First-principles data

CoO(OH) (space group Pnma, #62), spin-restricted
functional: r²SCAN+U
ρ$_{calc}$: 5.39 g/cm3
measured: CoO(OH) (R-3m): density 4.72 g/cm³

Gd2MgSi2 (space group P4/mbm)
functional: DFT-PBE
ρ$_{calc}$: 5.88 g/cm3
decomposition energy (negative if stable): -57 meV per atom
cohesive energy: 4.30 eV atom⁻¹
total DOS at the Fermi energy: 0.34 per eV per atom

Nb$_3$V$_4$Pd (space group Im-3m, #229)
functional: r²SCAN+rVV10
ρ$_{calc}$: 8.05 g/cm3
decomposition energy (negative if stable): 76 meV per atom
cohesive energy: 5.62 eV atom⁻¹
total DOS at the Fermi energy: 0.67 per eV per atom

Cr2BPS6 (space group P21/m)
functional: DFT-PBE
ρ$_{calc}$: 2.72 g/cm3
decomposition energy (negative if stable): -50 meV per atom
cohesive energy: 4.23 eV atom⁻¹

MgH$_2$ (space group R3, #146)
functional: DFT (r2SCAN)
ρ$_{calc}$: 1.33 g/cm3
decomposition energy (negative if stable): 55 meV per atom
cohesive energy: 2.34 eV atom⁻¹
measured: MgH2 (P42/mnm): cohesive energy 658.3 kJ/mol (enthalpy of atomisation at 298 K); MgH2 (β, rutile type, P42/mnm): density 1.42 g/cm³ (calculated from unit cell)

BaLaAlO$_4$ (space group I4mm, #107)
functional: DFT (r2SCAN)
ρ$_{calc}$: 6.42 g/cm3
decomposition energy (negative if stable): 79 meV per atom

Zn$_2$InCrTe$_4$ (space group P-3m1, #164)
functional: r²SCAN+rVV10
ρ$_{calc}$: 5.97 g/cm3
decomposition energy (negative if stable): 76 meV per atom
cohesive energy: 2.87 eV atom⁻¹
total DOS at the Fermi energy: 0.16 per eV per atom

Cs$_2$CaSiTe$_4$ (space group I-42m, #121)
functional: r²SCAN+rVV10
ρ$_{calc}$: 4.46 g/cm3
cohesive energy: 3.38 eV atom⁻¹

RhNbO4 (space group I41md)
functional: DFT (r2SCAN)
ρ$_{calc}$: 6.42 g/cm3
decomposition energy (negative if stable): -12 meV per atom
cohesive energy: 5.94 eV atom⁻¹

Heusler Ru$_2$MnGa (space group Fm-3m, #225)
functional: DFT (r2SCAN)
ρ$_{calc}$: 10.25 g/cm3
decomposition energy (negative if stable): -73 meV per atom
cohesive energy: 5.00 eV atom⁻¹
total DOS at the Fermi energy: 0.43 per eV per atom

Ca$_2$Cu$_3$O$_2$Cl$_4$ (space group I4/mmm, #139)
functional: r²SCAN+rVV10
ρ$_{calc}$: 3.94 g/cm3
decomposition energy (negative if stable): 104 meV per atom
cohesive energy: 4.24 eV atom⁻¹

Bi$_2$O$_2$(CN$_2$) (space group Fmmm, #69)
functional: DFT (r2SCAN)
ρ$_{calc}$: 7.72 g/cm3
decomposition energy (negative if stable): 235 meV per atom
cohesive energy: 4.35 eV atom⁻¹

PtGaSi (space group F-43m)
functional: DFT-PBE
ρ$_{calc}$: 9.44 g/cm3
decomposition energy (negative if stable): 1 meV per atom
cohesive energy: 4.75 eV atom⁻¹
total DOS at the Fermi energy: 0.34 per eV per atom

CuBeAlTe3 (space group I-42d)
functional: DFT (r2SCAN)
ρ$_{calc}$: 5.17 g/cm3
decomposition energy (negative if stable): 17 meV per atom
cohesive energy: 3.44 eV atom⁻¹

Rb$_2$MnSe$_4$ (space group I-42d, #122)
functional: DFT (r2SCAN)
ρ$_{calc}$: 3.79 g/cm3
decomposition energy (negative if stable): 56 meV per atom
cohesive energy: 3.05 eV atom⁻¹

LiAgAl$_2$ (space group Fm-3m, #225)
functional: DFT (r2SCAN)
ρ$_{calc}$: 4.53 g/cm3
decomposition energy (negative if stable): 61 meV per atom
total DOS at the Fermi energy: 0.21 per eV per atom

TiAl$_2$Ru$_3$ (space group P4/mmm, #123)
functional: DFT (r2SCAN)
ρ$_{calc}$: 8.204 g/cm3
average distance from each atom to its closest neighbor: 2.604 angstrom
lattice parameter a: 3.026 angstrom
c-axis lattice parameter: 8.956 angstrom
mean bond length between the Al site and its 14 nearest neighbours: 2.776 angstrom

CaBr$_2$ (space group P-3m1, #164)
functional: r²SCAN+rVV10
ρ$_{calc}$: 3.44 g/cm3
cohesive energy: 4.02 eV atom⁻¹
measured: CaBr2 (Pnnm): cohesive energy 3.76 eV per atom (heats of formation); CaBr2 (orthorhombic, Pnnm): density 3.353 g/cm³ (298 K)

CsCuCl$_3$ (space group P-3, #147)
functional: r²SCAN+rVV10
ρ$_{calc}$: 2.46 g/cm3
cohesive energy: 3.15 eV atom⁻¹

B2 NiGa
functional: DFT-PBEsol
ρ$_{calc}$: 8.99 g/cm3
total DOS at the Fermi energy: 0.42 per eV per atom

Sr$_2$MnCrO$_6$ (space group P4/mmm, #123)
functional: r²SCAN+U
ρ$_{calc}$: 5.67 g/cm3
decomposition energy (negative if stable): 31 meV per atom

AgCd$_4$P$_3$ (space group P4/mmm, #123)
functional: DFT (r2SCAN)
ρ$_{calc}$: 4.96 g/cm3
cohesive energy: 2.18 eV atom⁻¹

L10 CoPt
functional: DFT-PBEsol
ρ$_{calc}$: 16.29 g/cm3
total DOS at the Fermi energy: 1.01 per eV per atom
measured: CoPt (phase not stated): density 15.74 g/cm³ (annealed, partially ordered)

V$_2$H (space group P4$_2$/mnm, #136)
functional: DFT (r2SCAN)
ρ$_{calc}$: 5.94 g/cm3
cohesive energy: 4.02 eV atom⁻¹
total DOS at the Fermi energy: 0.63 per eV per atom